Simulation summary

formula; space group; method; result
monoclinic Ta6Mo; C2/m; SevenNet-0 (machine-learned potential); "unit cell volume 250.3 Å³; number of formula units Z 2"
triclinic Ti7Nb8PdC16; P-1; DFT (r2SCAN); unit cell volume (32 atoms) 344.6 Å³
trigonal NaAgCdS2; P3m1; DFT (r2SCAN); unit cell volume (5 atoms) 108.9 Å³
Sc3PtGa5; P-62m; PET-OMat-S (machine-learned potential); "unit cell volume 160.8 Å³; number of atoms in the cell 9"